monoclinic ZnNaSO4F (C2/c, no. 15) / CAM-B3LYP / V/N 12 Å^3/atom
cubic Fe-Ga compound FeGa12 (Im-3, no. 204) / r2SCAN meta-GGA / V/N 16 Å^3/atom